La$_2$Ti$_3$O$_9$ (P$\bar{1}$); r²SCAN shifted to the HSE06 gap; long-wavelength index of refraction: 2.10; electronic dielectric constant: 4.42; refractive index n (λ = 589 nm): 2.15; Δn(λ → ∞): 0.091; refractive-index anisotropy at 589 nm: 0.101; Abbe number (ν$_d$): 29
K$_2$Pa$_2$O$_5$F$_2$ (I4/mmm); r²SCAN shifted to the HSE06 gap + SOC; long-wavelength index of refraction: 1.73; electronic dielectric constant: 3.01; refractive index n (λ = 589 nm): 1.76; Δn(λ → ∞): 0.076; refractive-index anisotropy at 589 nm: 0.083; Abbe number (ν$_d$): 37
RbIrF$_6$ (P$\bar{1}$); r²SCAN shifted to the HSE06 gap; long-wavelength index of refraction: 1.66; electronic dielectric constant: 2.76; Δn(λ → ∞): 0.042; refractive-index anisotropy at 589 nm: 1.087; direct absorption onset at α = 1 μm⁻¹: 2.01 eV; calculated absorption onset relative to the band gap: 0.03 eV
RbCeMgBr$_6$ (P$\bar{3}$1c); r²SCAN+U shifted to the HSE06 gap; long-wavelength index of refraction: 1.61; electronic dielectric constant: 2.61; refractive index n (λ = 589 nm): 1.63; Δn(λ → ∞): 0.023; refractive-index anisotropy at 589 nm: 0.025; Abbe number (ν$_d$): 50
Ag$_2$HgSiSe$_2$S$_2$ (Fmm2); r²SCAN shifted to the HSE06 gap; long-wavelength index of refraction: 2.68; electronic dielectric constant: 7.17; refractive index n (λ = 589 nm): 2.96; Δn(λ → ∞): 0.225; refractive-index anisotropy at 589 nm: 0.264; direct absorption onset at α = 1 μm⁻¹: 1.33 eV
PbCu$_2$F$_6$ (C2/m); r²SCAN shifted to the HSE06 gap; long-wavelength index of refraction: 1.60; electronic dielectric constant: 2.54; refractive index n (λ = 589 nm): 1.61; Δn(λ → ∞): 0.065; refractive-index anisotropy at 589 nm: 0.070; Abbe number (ν$_d$): 45
KPb2F5 (Cmcm); r²SCAN shifted to the HSE06 gap + SOC; long-wavelength index of refraction: 1.61; electronic dielectric constant: 2.58; refractive index n (λ = 589 nm): 1.64; Δn(λ → ∞): 0.007; refractive-index anisotropy at 589 nm: 0.014; Abbe number (ν$_d$): 26
C$_{10}$H$_{13}$N$_5$O$_4$ (P2$_1$); r²SCAN+rVV10 shifted to the HSE06 gap; long-wavelength index of refraction: 1.69; electronic dielectric constant: 2.86; refractive index n (λ = 589 nm): 1.72; Δn(λ → ∞): 0.207; refractive-index anisotropy at 589 nm: 0.236; Abbe number (ν$_d$): 30
Cs$_2$TlCd$_2$F$_7$ (I4/mmm); r²SCAN shifted to the HSE06 gap; long-wavelength index of refraction: 1.62; electronic dielectric constant: 2.63; refractive index n (λ = 589 nm): 1.64; Δn(λ → ∞): 0.002; refractive-index anisotropy at 589 nm: 0.002; Abbe number (ν$_d$): 49
Li$_2$Mg$_2$MnFe(PO$_4$)$_4$ (P1); r²SCAN+U shifted to the HSE06 gap; long-wavelength index of refraction: 1.72; electronic dielectric constant: 2.95; refractive index n (λ = 589 nm): 1.75; Δn(λ → ∞): 0.075; refractive-index anisotropy at 589 nm: 0.090; Abbe number (ν$_d$): 28
CsAgF$_2$ (Cmcm); r²SCAN shifted to the HSE06 gap; long-wavelength index of refraction: 1.65; electronic dielectric constant: 2.74; refractive index n (λ = 589 nm): 1.68; Δn(λ → ∞): 0.023; refractive-index anisotropy at 589 nm: 0.031; Abbe number (ν$_d$): 42
KLiI$_2$ (Cmcm); r²SCAN+rVV10 shifted to the HSE06 gap; long-wavelength index of refraction: 1.79; electronic dielectric constant: 3.20; refractive index n (λ = 589 nm): 1.83; Δn(λ → ∞): 0.006; refractive-index anisotropy at 589 nm: 0.005; Abbe number (ν$_d$): 27
Sr3O2I2 (C2/m); r²SCAN+rVV10 shifted to the HSE06 gap; long-wavelength index of refraction: 1.91; electronic dielectric constant: 3.63; refractive index n (λ = 589 nm): 1.95; Δn(λ → ∞): 0.074; refractive-index anisotropy at 589 nm: 0.084; Abbe number (ν$_d$): 28
Cs2US4 (I4/mmm); r²SCAN shifted to the HSE06 gap + SOC; long-wavelength index of refraction: 2.62; electronic dielectric constant: 6.85; refractive index n (λ = 589 nm): 2.63; Δn(λ → ∞): 0.329; refractive-index anisotropy at 589 nm: 0.278; direct absorption onset at α = 1 μm⁻¹: 1.07 eV
K$_2$NaTlP$_2$ (Ibam); r²SCAN+rVV10 shifted to the HSE06 gap; long-wavelength index of refraction: 2.75; electronic dielectric constant: 7.54; refractive index n (λ = 589 nm): 3.51; Δn(λ → ∞): 0.216; refractive-index anisotropy at 589 nm: 0.216; direct absorption onset at α = 1 μm⁻¹: 1.59 eV
Ca$_5$Si$_2$As$_6$ (Pbam); r²SCAN shifted to the HSE06 gap; long-wavelength index of refraction: 3.13; electronic dielectric constant: 9.77; refractive index n (λ = 589 nm): 3.54; Δn(λ → ∞): 0.042; refractive-index anisotropy at 589 nm: 0.114; direct absorption onset at α = 1 μm⁻¹: 1.17 eV